Br8CsGa2Pa [P-1]; r2SCAN+rVV10; unsigned quadrupole coupling constant (QCC) of Ga: 34.8 MHz; highest nuclear quadrupole resonance frequency of gallium: 18.8 MHz; electric field gradient Vzz at Pa: -12.4 ×10²¹ V/m²; asymmetry parameter η of the Pa EFG tensor: 0.51
BaBiEuO6Sr [P-1]; DFT (r2SCAN); unsigned quadrupole coupling constant (QCC) of Sr: 45.0 MHz; highest nuclear quadrupole resonance frequency of strontium: 7.48 MHz